DFT results

Task: estimate the r²SCAN+rVV10 result for Cs3Y2I9 in P6_3/mmc, no. 194.
Answer: EFG Vzz (Y) 0.93 ×10²¹ V/m² and Y-site field-gradient asymmetry parameter 0.00

Task: estimate the r2SCAN result for BaInF5 in Immm, no. 71.
Answer: EFG Vzz (Ba) 13.2 ×10²¹ V/m², Ba-site field-gradient asymmetry parameter 0.02, magnitude of CQ(Ba) 75.1 MHz, frequency of the uppermost Ba NQR line 37.5 MHz, EFG Vzz (In) -9.47 ×10²¹ V/m² and In-site field-gradient asymmetry parameter 0.91